Computed values

Q: What does r²SCAN+rVV10 give for LiGdHg7Zn7Se8S8 in Cm?
A: The unit cell volume (64 atoms) is 1549 Å³ and the volume per atom is 24.21 Å³.

Task: estimate the DFT-r2SCAN result for orthorhombic Ag1 Ca6 Cu2 in Immm.
Answer: unit cell volume (Z = 4) 1062 Å³

Q: What does EAM (force field) give for monoclinic Ta1 W5 in P2/m?
A: The unit cell volume is 96.86 Å³, the number of formula units Z is 1 and the volume per atom is 16.14 Å³.

Q: What does MACE-MPA-0 (machine-learned potential) give for monoclinic Ge1 Pt4 Si3 in Pm?
A: The unit cell volume is 124.5 Å³, the number of atoms in the cell is 8 and the volume per atom is 15.57 Å³.

Q: What does DFT-PBEsol give for ThMg in P4/nmm?
A: The unit cell volume is 108.9 Å³ and the number of atoms in the cell is 4.

Q: What does MACE-MPA-0 (machine-learned potential) give for orthorhombic Cd1 Ge4 O10 Zn1 in Amm2?
A: The unit cell volume is 377.9 Å³ and the number of formula units Z is 2.

Q: What does DFT-PBE give for tetragonal C1 N4 Ti5 in I4/m?
A: The unit cell volume is 193.8 Å³ and the number of atoms in the cell is 20.

Task: estimate the DFT-r2SCAN result for tetragonal Ni2 Pd1 Pt2 Ru1 in I-4m2 (remark: doubtful).
Answer: unit cell volume (Z = 4) 323.3 Å³ and volume per atom 13.47 Å³

Q: What does DFT-PBEsol give for tetragonal Al2 Fe1 Ir2 Mn1 Zr2 in P-4m2?
A: The unit cell volume (Z = 1) is 117.2 Å³.

Q: What does DFT-HSE06 give for TaNbO4 in C2/c?
A: The unit cell volume is 1103 Å³, the number of atoms in the cell is 96 and the volume per atom is 11.49 Å³.

Q: What does DFT-PBEsol give for TaNO in I41md?
A: The unit cell volume (Z = 4) is 156.5 Å³.

Task: estimate the SCAN result for cubic Mg1 Pb3 Se4 in Pm-3m.
Answer: unit cell volume (8 atoms) 219.1 Å³

Q: What does r²SCAN+D3(BJ) give for CaCl2 in P42/mnm?
A: The unit cell volume (6 atoms) is 168.1 Å³ and the volume per atom is 28.01 Å³.

Task: estimate the DFT-r2SCAN result for monoclinic Ge3 K1 N3 in P2_1/c.
Answer: unit cell volume (Z = 4) 439.3 Å³ and volume per atom 15.69 Å³

Q: What does PET-OMat-S (machine-learned potential) give for tetragonal Ge2 Ni1 Zr1 in P4/nmm?
A: The unit cell volume (Z = 2) is 130.7 Å³.

Q: What does r²SCAN+U give for trigonal Ca1 Fe8 In4 O24 V2 in P-3m1?
A: The unit cell volume is 472.3 Å³ and the number of atoms in the cell is 39.

Q: What does DFT-r2SCAN give for Ba2SiO4 in I4/mmm?
A: The unit cell volume is 195.6 Å³ and the number of formula units Z is 2.

Task: estimate the DFT-r2SCAN result for tetragonal Al2 B2 Fe1 in P4/mbm.
Answer: unit cell volume 94.98 Å³ and number of formula units Z 2

Task: estimate the r²SCAN+rVV10 result for rhombohedral Ge1 Se2 Sn1 in R3m.
Answer: unit cell volume (hexagonal axes) 318.5 Å³, number of atoms in the cell 12 and volume per atom 26.54 Å³

Q: What does DFT-HSE06 give for tetragonal Bi1 Ca1 Cd1 in I4/mmm?
A: The unit cell volume (12 atoms) is 343.9 Å³ and the volume per atom is 28.66 Å³.

Q: What does DFT-r2SCAN give for hexagonal Al1 As2 Li1 Si7 in P6_3mc?
A: The unit cell volume is 458.9 Å³ and the number of atoms in the cell is 22.

Task: estimate the PET-MAD-S 1.6 (machine-learned potential) result for tetragonal Al1 B1 Cu2 Se4 in I-4.
Answer: unit cell volume 307.8 Å³ and number of atoms in the cell 16

Q: What does DFT-HSE06 give for trigonal Ag1 Cl6 Co1 Rb2 in P-3m1?
A: The unit cell volume is 288.6 Å³ and the number of atoms in the cell is 10.

Task: estimate the DFT-PBEsol result for Cd4HgSTe4 in R3m.
Answer: unit cell volume (hexagonal axes, 30 atoms) 966.7 Å³

Q: What does DFT-PBEsol give for V2Pt3 in Immm?
A: The unit cell volume (Z = 2) is 140.5 Å³.

Task: estimate the r²SCAN+rVV10 result for triclinic Au1 O6 Se1 Y1 in P-1.
Answer: unit cell volume 251.1 Å³ and number of atoms in the cell 18

Q: What does PET-OMAD-S (machine-learned potential) give for orthorhombic Al2 As3 Ga1 in C222?
A: The unit cell volume (Z = 4) is 548.7 Å³.

Task: estimate the DFT-HSE06 result for CuScSe2 in I-42d.
Answer: unit cell volume (16 atoms) 394.8 Å³

Task: estimate the DFT-PBEsol result for tetragonal Fe4 Hf5 Mn1 in P4/mmm.
Answer: unit cell volume 149.4 Å³ and number of atoms in the cell 10

Q: What does DFT-r2SCAN give for monoclinic N3 Na3 W1 in Pc?
A: The unit cell volume (Z = 2) is 217.0 Å³.

Q: What does DFT-r2SCAN give for orthorhombic Co4 Ge1 Ni5 in Cmmm?
A: The unit cell volume is 216.8 Å³, the number of atoms in the cell is 20 and the volume per atom is 10.84 Å³.

Task: estimate the DFT-PBEsol result for tetragonal Nb2 Rh3 W1 in P4/mmm.
Answer: unit cell volume (Z = 1) 90.12 Å³